Calculated properties

LuNiGa in P-6m2 by optPBE-vdW → unit cell volume (Z = 1) 53.60 Å³, volume per atom 17.87 Å³